Calculated properties

Ag3VO4 (C2/c) by revPBE+D3 → volume of the conventional unit cell 458.9 Å³, number of atoms in the cell 32